| Crystal | Space group | System | Functional | Result |
|---|---|---|---|---|
| SrLaNiO4 | Cmcm | - | r2SCAN+U | K0 147 GPa |
| C7H7BrN2O | P-1 | - | rVV10 | polycrystalline shear modulus in the Voigt-Reuss-Hill approximation 5.36 GPa; Hill Young's modulus EH 14.35 GPa; Poisson's ratio (Voigt–Reuss–Hill average) 0.340 |
| Ni3CoSe6 | R3 | - | r²SCAN | theoretical band gap 0.00 eV |
| LiAg3Au3 | Cmmm | (001) surface | r²SCAN | surface energy σ 1.02 J/m2 |